Computed values

Formula; Space group; Functional; Volume of the conventional unit cell [Å³]; Number of atoms in the cell; Volume per atom [Å³]
La; #176; MACE-MPA-0 (machine-learned potential); 74.68; 2; 37.34